Task: estimate the r²SCAN result for IrRhCo2Ti2Si2 [P-4m2, No. 115].
Answer: energy above the convex hull 44 meV atom⁻¹, atomization energy per atom 5.88 eV/atom, total DOS at the Fermi energy 0.03 per eV per atom, γ_band 0.64 mJ/(mol K²), calculated density 9.04 g/cm3 and formation energy with SOC -0.783 eV/atom

Q: What does r²SCAN give for Zn4AuNi5 [P4/mmm, No. 123]?
A: The energy above the convex hull is 35 meV atom⁻¹, the atomization energy per atom is 3.43 eV/atom, the total DOS at the Fermi energy is 0.53 per eV per atom, the γ_band is 12.4 mJ/(mol K²), the calculated density is 10.38 g/cm3 and the formation energy with SOC is -0.176 eV/atom.

Q: What does r²SCAN give for NbZrGe [P4/nmm, No. 129]?
A: The energy above the convex hull is 12 meV atom⁻¹, the atomization energy per atom is 6.10 eV/atom, the total DOS at the Fermi energy is 0.41 per eV per atom, the γ_band is 2.91 mJ/(mol K²) and the calculated density is 7.60 g/cm3.

Task: estimate the r²SCAN result for Zr5Sc3 [Pmm2, No. 25].
Answer: energy above the convex hull 21 meV atom⁻¹, atomization energy per atom 5.06 eV/atom, total DOS at the Fermi energy 0.80 per eV per atom, γ_band 15.12 mJ/(mol K²) and calculated density 5.14 g/cm3